PBE gives rutile stannic oxide a cell volume (Z = 2) of 75.92 Å³.